Calculated properties

| formula | symmetry | theory | density ρ [g/cm3] | signed distance to the hull of all other phases (positive above) [meV per atom] | cohesive energy [eV per atom] | density of states at the Fermi level [per eV per atom] |
|---|---|---|---|---|---|---|
| monoclinic AsTeSe$_{3}$ | P2$_{1}$/m | r2SCAN+rVV10 | 5.56 | 87 | 2.72 | 0.20 |